Calculated properties

## Ba2Pt3PdGe4 [P-4m2]
rMS-RPBEl results
density of states within about 0.4 eV of the Fermi level: 0.531 states/eV per atom